First-principles data

Calculations on ZnBeO2 (I-42d) with DFT-HSE06 yield a unit cell volume of 143.8 Å³ and a number of formula units Z of 4. Calculations on C15 LuFe2 with DFT-PBE yield a unit cell volume (24 atoms) of 364.8 Å³. Calculations on yttrium orthoaluminate (Pmc2_1) with DFT-PBEsol yield a unit cell volume of 108.5 Å³ and a number of atoms in the cell of 10. With DFT-PBEsol, we obtain for AgCu5 (P-62m) a unit cell volume (Z = 1) of 73.67 Å³ and a volume per atom of 12.28 Å³. Calculations on YPd3B (P4mm) with DFT-r2SCAN yield a unit cell volume (Z = 1) of 77.95 Å³. Calculations on CsRbIn2F6 (F-43m) with DFT-r2SCAN yield a unit cell volume of 811.2 Å³, a number of formula units Z of 4 and a volume per atom of 20.28 Å³. With DFT-PBEsol, we obtain for HfZr3O8 (I-42m) a unit cell volume of 264.5 Å³, a number of formula units Z of 2 and a volume per atom of 11.02 Å³. With r²SCAN+rVV10, we obtain for NaInGeTe4 (I-4) a unit cell volume (Z = 2) of 487.8 Å³ and a volume per atom of 34.84 Å³. Calculations on ZrPtSe2Te2 (Cm) with HSE06+D3(BJ) yield a unit cell volume of 282.0 Å³ and a number of formula units Z of 2. With DFT-r2SCAN, we obtain for LuAl3O6 (P4_2/nmc) a unit cell volume of 368.4 Å³ and a number of atoms in the cell of 40. With DFT-r2SCAN, we obtain for Ti5V3C2N2 (Cm) a unit cell volume (24 atoms) of 285.8 Å³ and a volume per atom of 11.91 Å³. Calculations on Cd2AlGa3Se8 (C2) with DFT-r2SCAN yield a unit cell volume (28 atoms) of 730.2 Å³.